According to HSE06, CuAlF6 (R-3) has a largest local spin magnetic moment μ_spin of 1.274 μ_B.
At the r2SCAN+rVV10 level, PaNBr (R-3m) shows a mean Bader atomic volume of protactinium of 18.8 Å^3, a mean Bader atomic volume of nitrogen of 13.0 Å^3 and a mean Bader atomic volume of bromine of 33.9 Å^3.
According to HSE06, wurtzite MgTe (P63mc) has a theoretical lowest direct bandgap of 3.30 eV, a ρ of 3.73 g cm⁻³ and a formation energy ΔEcp relative to the most competing phases of -506 meV/atom. As measured, it has a band gap of 3.49 eV (β, wurtzite, direct) and a density of 3.85 g/cm³ (wurtzite).
At the r2SCAN level, MgMn2NP (Cmcm) shows a formation enthalpy of -0.5 eV per atom.
At the HSE06 level, CaBiO2(NO3) (Imm2) shows a theoretical energy gap of 3.7 eV.
According to HSE06, a S atom occupying a N lattice site next to interstitial N in AlN (remark: the host may rearrange around S_N–N_i(-2)) has a binding energy for S(N)⁺ + N(i)³⁻ ⇌ (S(N)–N(i))²⁻ (> 0 is attractive) of 1.81 eV.
According to r2SCAN, a Nb4Ga2C(110) slab (Fd-3m) has an E_surf of 2.4 J/m2.
According to HSE06, BaSrBiF (P4/nmm) has a theoretical Eg^dir of 1.334 eV and a directionally averaged hole effective mass (harmonic mean) of 0.629 m₀.